Computed values

## MgHfAuZn (No. 216)
r2SCAN meta-GGA results
unit cell volume (16 atoms): 284.0 Å³
volume per atom: 17.75 Å³

## LiY₂I₃ (No. 139)
r2SCAN+rVV10 results
cell volume: 374.4 Å³
number of atoms in the cell: 12

## LuYO₃ (No. 156)
DFT-LDA results
conventional cell volume: 61.82 Å³
number of atoms in the cell: 5

## IrAg3 (Pm-3m)
vdW-DF-cx results
unit-cell volume (4 atoms): 64.54 Å³

## hexagonal Li3P (P63/mmc)
DFT (PBE) results
unit cell volume: 118.4 Å³
number of atoms in the cell: 8

## InGa₃N₄ (No. 186)
PET-OMat-S (machine-learned potential) results
unit cell volume (16 atoms): 204.0 Å³

## SmPdSn (No. 62)
r2SCAN meta-GGA results
volume of the unit cell (12 atoms): 274.4 Å³

## SrSn₂P₂ (No. 166)
HSE06 hybrid DFT results
unit-cell volume (hexagonal axes): 390.6 Å³
number of atoms in the cell: 15

## Ga₃Al₂P₅ (No. 119)
GFN1-xTB (tight binding) results
cell volume V: 440.4 Å³
number of formula units Z: 2

## Ir₃Rh₃Al₈ (No. 6)
BEEF-vdW results
volume of the conventional unit cell (Z = 1): 211.6 Å³

## AlBNAs (No. 160)
PET-OMAD-S (machine-learned potential) results
volume of the conventional unit cell (hexagonal axes): 148.3 Å³
number of atoms in the cell: 12

## LiFeIr₂ (No. 123)
r2SCAN meta-GGA results
volume of the conventional unit cell: 50.24 Å³
number of atoms in the cell: 4
volume per atom: 12.56 Å³

## AlPb₃ (No. 221)
DFT (PBE) results
volume of the unit cell: 116.1 Å³
number of atoms in the cell: 4
volume per atom: 29.01 Å³

## InAl3NSb3 (R3m)
HSE06 hybrid DFT results
conventional cell volume (hexagonal axes, Z = 3): 612.0 Å³

## Li₂MgCoN₂ (No. 160)
r2SCAN+rVV10 results
remark: not the ground state
unit cell volume (hexagonal axes): 173.7 Å³
number of formula units Z: 3

## Y3In2N5 (R-3m)
r2SCAN meta-GGA results
volume of the conventional unit cell (hexagonal axes): 413.8 Å³
number of formula units Z: 3

## LaNi₂ThN₄ (No. 121)
DFT (PBEsol) results
cell volume: 201.8 Å³
number of formula units Z: 2

## InB₂AlP₄ (No. 6)
HSE06 hybrid DFT results
volume of the unit cell: 135.8 Å³
number of formula units Z: 1

## Pb₂SSe (No. 166)
PET-OMat-S (machine-learned potential) results
unit cell volume (hexagonal axes): 342.2 Å³
number of formula units Z: 3

## Hf₂W₂AlC₃ (No. 164)
r2SCAN meta-GGA results
unit cell volume: 211.4 Å³
number of formula units Z: 2

## MoPt₂Al (No. 123)
AM05 results
unit cell volume (Z = 1): 57.83 Å³

## Ga₄P₃As (No. 156)
DFT-LDA results
cell volume (8 atoms): 162.4 Å³

## MgGa2GeN4 (I-42m)
r2SCAN+rVV10 results
unit cell volume: 184.0 Å³
number of formula units Z: 2
volume per atom: 11.50 Å³

## Zr₂VSi (No. 113)
r2SCAN meta-GGA results
unit cell volume: 581.4 Å³
number of atoms in the cell: 32
volume per atom: 18.17 Å³

## wurtzstannite Cu₂MnGeS₄
MACE-MPA-0 (machine-learned potential) results
cell volume V: 310.2 Å³
number of formula units Z: 2

## RuPt (No. 129)
PET-OMAD-S (machine-learned potential) results
volume of the conventional unit cell: 56.64 Å³
number of atoms in the cell: 4

## MgNi₂O₄ (No. 88)
r2SCAN meta-GGA results
cell volume: 276.1 Å³
number of formula units Z: 4

## CoMo2Ni3GeSi5 (P4mm)
DFT (PBEsol) results
unit cell volume (12 atoms): 149.2 Å³

## CrCo₂ (No. 71)
r2SCAN meta-GGA results
remark: doubtful
cell volume (Z = 2): 66.44 Å³
volume per atom: 11.07 Å³

## Pt₅PdNi₆ (No. 71)
EAM (force field) results
unit-cell volume: 303.7 Å³
number of atoms in the cell: 24

## Ce₂N₂Se (No. 194)
r2SCAN meta-GGA results
unit cell volume (10 atoms): 187.7 Å³

## Sc₂Au₁₇ (No. 166)
r2SCAN meta-GGA results
cell volume V (hexagonal axes): 1105 Å³
number of atoms in the cell: 57
volume per atom: 19.39 Å³